Compound  Space group  Theory  Remark  Result
SrAuIn2Ge  I4mm  PET-OMat-S (machine-learned potential)  -  cell volume V 253.5 Å³; number of formula units Z 2
TaF3Br  No. 12  SevenNet-0+D3(BJ) (machine-learned potential)  doubtful: it relaxed to a cell whose proportions differ from the given one's by over 8%  cell volume V (20 atoms) 403.2 Å³; volume per atom 20.16 Å³
barium hafnium bismuth oxide (BaHfBi2O8)  No. 12  r²SCAN  -  cell volume V 382.8 Å³; number of formula units Z 2
AgRb5O2Te  No. 123  PBEsol  -  cell volume V 299.2 Å³; number of atoms in the cell 9; volume per atom 33.24 Å³
Cd3SiTe  No. 47  MACE-MPA-0 (machine-learned potential)  doubtful: it relaxed to a cell whose proportions differ from the given one's by over 8%  cell volume V (5 atoms) 131.1 Å³
SnSi8C  No. 160  BEEF-vdW  -  cell volume V (hexagonal axes, Z = 3) 592.8 Å³
lutetium indium oxide (LuInO3)  No. 161  r²SCAN  -  cell volume V (hexagonal axes, Z = 6) 396.4 Å³
TlBO3  No. 62  r2SCAN+rVV10  -  cell volume V (20 atoms) 234.0 Å³